DFT results

## cubic NbS2 (space group Pa-3)
r2SCAN meta-GGA results
remark: doubtful: it includes the strain energy of another functional's geometry
total energy with respect to the R3m structure: 408.2 meV atom⁻¹

## orthorhombic ZnSnN2 (space group Pna21)
rev-vdW-DF2 results
total energy with respect to the R3m structure: -104.8 meV atom⁻¹

## rhombohedral AgBiTe2 (space group R-3m), relaxed from P-3m1
r2SCAN+rVV10 results
total energy with respect to the R3m structure: -192.0 meV atom⁻¹